Simulation summary

Calculations on intermetallic CaScNi₂Ga₂ (P3̄m1, no. 164) with N12 yield a conventional cell volume (Z = 1) of 104.1 Å³ and a volume per atom of 17.35 Å³. With r2SCAN meta-GGA, we obtain for Sc2Sn7 (Immm) a conventional cell volume of 902.9 Å³, a number of atoms in the cell of 36 and a volume per atom of 25.08 Å³. Calculations on LiSc(IO₃)₄ (P1̄, no. 2) with r2SCAN+rVV10 yield a conventional cell volume (18 atoms) of 263.0 Å³. With HSE06 hybrid DFT, we obtain for GaAl4P4As (Cm) a conventional cell volume of 418.0 Å³ and a number of formula units Z of 2. With r2SCAN+rVV10, we obtain for the palladium silver phosphide Pd₅AgP (P4/mmm, no. 123) a conventional cell volume of 105.6 Å³, a number of formula units Z of 1 and a volume per atom of 15.09 Å³. Calculations on Na3Li3Fe3(PO4)4 (I213) with r2SCAN+U yield a conventional cell volume (Z = 4) of 1443 Å³ and a volume per atom of 12.44 Å³. Calculations on hexagonal diamond Si (P63/mmc) with DFT (PBE) yield a conventional cell volume (4 atoms) of 82.01 Å³. Calculations on the cobalt vanadium arsenide CoVAs₂ (Pmn2₁, no. 31) with DFT (PBEsol) yield a conventional cell volume of 113.0 Å³, a number of formula units Z of 2 and a volume per atom of 14.12 Å³. Calculations on LaCu2Zn2 (I4/mmm) with r2SCAN meta-GGA yield a conventional cell volume of 181.0 Å³ and a number of atoms in the cell of 10. With HSE03, we obtain for Ta4Cr (R-3m) a conventional cell volume (hexagonal axes, 15 atoms) of 251.5 Å³. With MACE-MPA-0 (machine-learned potential), we obtain for BST 50/50 (BaSrTi₂O₆) (Imm2, no. 44) a conventional cell volume of 258.2 Å³ and a number of atoms in the cell of 20. With r2SCAN meta-GGA, we obtain for ordered Nb₀.₅Ta₀.₅C (P4/mmm, no. 123) a conventional cell volume (4 atoms) of 44.71 Å³ and a volume per atom of 11.18 Å³. With r2SCAN meta-GGA, we obtain for copper(I) tetrathiophosphate (Cu₃PS₄) (P6₃mc, no. 186) a conventional cell volume (16 atoms) of 274.4 Å³. With r2SCAN meta-GGA, we obtain for intermetallic PtSn₄ (Ccce, no. 68) a conventional cell volume of 479.0 Å³, a number of atoms in the cell of 20 and a volume per atom of 23.95 Å³. With HSE06 hybrid DFT, we obtain for the rubidium copper hafnium telluride RbCuHfTe₃ (Cmcm, no. 63) a conventional cell volume (24 atoms) of 748.6 Å³. With DFT (PBE), we obtain for HfTiGe₂Si₂ (F222, no. 22) a conventional cell volume of 388.0 Å³ and a number of formula units Z of 4. With r2SCAN meta-GGA, we obtain for intermetallic FePt₂Cu (P4/mmm, no. 123) a conventional cell volume (4 atoms) of 54.76 Å³. Calculations on the strontium aluminum oxide Sr₂AlO₄ (I4/mmm, no. 139) with DFT (PBEsol) yield a conventional cell volume of 177.0 Å³, a number of atoms in the cell of 14 and a volume per atom of 12.64 Å³. Calculations on the lutetium tantalum sulfide LuTaS₂ (R3̄m, no. 166) with DFT (PBE) yield a conventional cell volume (hexagonal axes) of 210.5 Å³, a number of atoms in the cell of 12 and a volume per atom of 17.54 Å³. With DFT-LDA, we obtain for 24R-carborundum a conventional cell volume (hexagonal axes, Z = 24) of 486.3 Å³ and a volume per atom of 10.13 Å³. Calculations on the yttrium scandium indium nitride YSc₂In₃N₆ (Cm, no. 8) with r2SCAN meta-GGA yield a conventional cell volume of 303.0 Å³ and a number of atoms in the cell of 24. With r2SCAN meta-GGA, we obtain for AgO (P21/c) a conventional cell volume (8 atoms) of 108.2 Å³. With DFT (PBEsol), we obtain for iridium monosilicide (IrSi) (P4/nmm, no. 129) a conventional cell volume (4 atoms) of 54.96 Å³. With r2SCAN meta-GGA, we obtain for the manganese nickel phosphide MnNi₄P (Cmcm, no. 63) a conventional cell volume of 268.1 Å³ and a number of atoms in the cell of 24.